r2SCAN + SOC predicts that p-type transport in K₃SiTe₃ [C2/m] has a maximum S²σ/τ at 300 K of 3.9 ×10¹⁰ W/(m K² s), a maximum S²σ/τ at 600 K of 7.8 ×10¹⁰ W/(m K² s) and a maximum S²σ/τ at 900 K of 9.5 ×10¹⁰ W/(m K² s). r2SCAN + SOC predicts that ullmannite-type IrSbSe [P2₁3] has an intrinsic thermopower at 900 K of 167 uV/K. r2SCAN predicts that D019 SnNi₃ (under biaxial strain of +1.6% in the (0001) plane, other dimensions fixed) has a lowest Γ-point phonon frequency excluding acoustic modes (imaginary reported as negative) of 94.97 cm^-1. r2SCAN+rVV10 shifted to the HSE06 gap predicts that CsAuI2Br2 [P21/c] has a n∞ of 2.46, a high-frequency dielectric constant of 6.05, an index of refraction n for 589 nm light of 2.56, a birefringence Δn at long wavelengths of 0.275, a birefringence at 589 nm of 1.479 and a direct optical absorption onset E_onset at 1 μm⁻¹ of 1.75 eV. r2SCAN+rVV10 gives P-3m1 La2O3(0001) on R-3m Bi2Te2S(0001) an ideal work of separation of 0.29 J m⁻², a closest atomic contact across the interface of 3.17 Å and an interfacial dipole of 0.02 eV. r2SCAN+rVV10 predicts that C₇H₁₁LaN₁₀O₆ [I2₁2₁2₁] has an effective mass of electrons along the crystallographic a axis of 5.9 m_0. r2SCAN + SOC gives mobile electrons in anticotunnite Mg₂Si (remark: The undoped crystal's own electrons and holes change the coefficient by 10 μV/K or more up to 10²⁰ per cm³ at 300 K, up to 10²¹ at 600 K and up to 10²¹ at 900 K, and the second set's often at heavier doping and lower temperature too. Those values, of which some even have their sign reversed, hang on the overlap, and on giving electrons and holes the same relaxation time. r2SCAN can close a real gap) a maximum S²σ/τ at 300 K of 2.1 ×10¹⁰ W/(m K² s), a maximum S²σ/τ at 600 K of 5.6 ×10¹⁰ W/(m K² s) and a maximum S²σ/τ at 900 K of 7.9 ×10¹⁰ W/(m K² s). r2SCAN+rVV10 predicts that C₁₀H₁₇NO [P1̄] has a theoretical minimum direct band gap of 3.42 eV. r2SCAN predicts that Mn2Ni3Al [P-3m1] has a μ0M of 1.54 T and a spin polarization P at the Fermi energy of -57 %. r2SCAN+rVV10 shifted to the HSE06 gap gives C₁₆H₁₀N₂OS [P1̄] a n∞ of 1.94, a high-frequency dielectric constant of 3.76, an index of refraction n for 589 nm light of 2.09, a birefringence Δn at long wavelengths of 0.441, a birefringence at 589 nm of 0.592 and a direct optical absorption onset E_onset at 1 μm⁻¹ of 2.54 eV. r2SCAN predicts that scandium on the hafnium site paired with strontium on the hafnium site (ScHf–SrHf) in ordered Hf₀.₅Zr₀.₅O₂ [Pc] (ordered alloy structure) (remark: the host may rearrange around Sc_Hf–Sr_Hf(+2); the host may rearrange around Sc_Hf–Sr_Hf(+1)) has a (+2/+1) charge transition level above the VBM of -0.22 eV. r2SCAN shifted to the HSE06 gap gives SrS₂O₇ [P1̄] a direct optical absorption onset E_onset at 1 μm⁻¹ of 8.49 eV, a theoretical absorption edge offset above Eg of 1.06 eV, a direct optical absorption onset E_onset at 10 μm⁻¹ of 9.10 eV, an optical absorption coefficient for vertical transitions at a wavelength of 589 nm of 0.00 per μm and an ideal solar cell efficiency η (thickness L = 0.5 μm, direct absorption) of 0.0 %. r2SCAN gives the barium strontium molybdenum oxide Ba₂SrMoO₆ [I4/m] a hole effective mass in the ab plane of 4.0 m_0 and a m*h,∥c of 9.8 m_0. r2SCAN+rVV10 gives neutral antisite silicon on the carbon sublattice (SiC) in SnSi₆C [P1] (32-atom cell, chemical potentials of the pure elements) (remark: doubtful: it includes the strain energy of another functional's geometry) a ΔEf of -0.88 eV. r2SCAN gives the yttrium gallium aluminum oxide Y₄GaAlO [Cmcm] a theoretical bandgap energy of 0.00 eV. r2SCAN+rVV10 gives P42/mnm TaO2(100) on Pna21 MgGeN2(010) (remark: this method failed a lab check: work of separation) an ideal work of separation of 2.58 J m⁻². r2SCAN gives Al 2p core electrons in ordered Ga₀.₅Al₀.₅P [R3m] (reference: aluminium, in space group 225) a core-electron binding energy (CEBE) measured from the VB top of 72.52 eV, a core-level shift of -0.18 eV, an initial-state term of the binding energy shift ΔEB of -0.97 eV and a final-state contribution to the CLS of 0.79 eV. r2SCAN+rVV10 gives Pm-3m LaZn(100) on Pnma GeSe(100), fit 3 (remark: this method failed a lab check: work of separation) an ideal work of separation of 2.74 J m⁻². r2SCAN predicts that the strontium platinum silver antimonide Sr₂Pt₃AgSb₄ [P4̄m2] has a Sb 5p PDOS per atom integrated over occupied states of 3.7 and a band center ε_5p − EF of occupied Sb states of -3.58 eV. r2SCAN with HSE06 band edges predicts that phosphorus on the silicon site (PSi) in Na₂K₄Si₆O₁₅ [C2/c] (8f (0.07, 0.25, 0.89), growth conditions giving the lowest defect formation energy) has a defect formation energy with EF halfway between the VBM and CBM of 0.54 eV. r2SCAN predicts that RbGaBP₂O₉H [P2₁/c] has a CBM effective mass of 0.53 m_0. an optimally tuned hybrid gives CaS₃O₁₀ [P2₁/c] a theoretical bandgap energy of 9.68 eV. r2SCAN gives intermetallic MgInSn₆ [P4/mmm] a resistivity–mean free path product along the worst axis of 10.3 ×10⁻¹⁶ Ω m². r2SCAN+U predicts that the cesium thallium neptunium bromide CsTlNpBr₆ [P3̄1c] has a local magnetic moment on Np of 2.99 μ_B. r2SCAN + SOC gives holes in ScB2C2 [Pbam] (remark: The undoped crystal's own electrons and holes change the coefficient by 10 μV/K or more up to 10²¹ per cm³ at 300 K, up to 10²¹ at 600 K and up to 10²¹ at 900 K, and the second set's often at heavier doping and lower temperature too. Those values, of which some even have their sign reversed, hang on the overlap, and on giving electrons and holes the same relaxation time. r2SCAN can close a real gap) a Seebeck coefficient S at T = 900 K and doping concentration 1e+18 cm⁻³ of -7 uV/K, a Seebeck coefficient S at T = 900 K and doping concentration 1e+19 cm⁻³ of -7 uV/K, a Seebeck coefficient S at T = 900 K and doping concentration 1e+20 cm⁻³ of -7 uV/K and a Seebeck coefficient S at T = 900 K and doping concentration 1e+21 cm⁻³ of -9 uV/K. HSE06+BSE gives FeC₆Ge₂N₆ [P3̄] (at 1 gigapascals) (remark: doubtful: the cells may differ in a second way, such as a distortion that only some of them made, so their differences needn't come from the stated change) an optical gap (lowest bright exciton) of 4.305 eV and an index of refraction at 589 nm (excitons included) of 2.193. r2SCAN with HSE06's shift predicts that Si₆₄C₁₉N₇H₁₀ glass (2.044 g/cc) (remark: a learned potential made the glass; this method failed a lab check: refractive index) has a real part of the refractive index at 633 nm of 3.339. PBEsol gives the cobalt platinum iridium silicide CoPtIr₂Si₄ [Pm] a V/N of 13.6 Å³ per atom. r2SCAN+rVV10 gives MgCaSrSbAs [Cmc2₁] (at T = 300 K) a median phonon mean free path for heat conduction of 30 nm, a thermal-conductivity-weighted median phonon group velocity of 2.1 km/s and a thermal-conductivity-weighted median phonon lifetime of 12 ps. SCAN+rVV10 predicts that a neutral vanadium monovacancy (v(V)) (site 3 of 3) in intermetallic V₃Cr₃Mn₂ [Pmmm] (32-atom cell, chemical potentials of the pure elements) (remark: doubtful: it includes the strain energy of another functional's geometry) has a ΔEf of 4.59 eV. TASK gives the barium copper selenide BaCu₂Se₂ [I4/mmm] a theoretical difference between the minimum direct gap and the fundamental gap with the TASK functional of 0.00 eV. mBEEF gives the calcium iron lead oxide Ca₃Fe₂PbO₉ [P3̄m1] a total magnetic moment per atom of 0.40 μB per atom.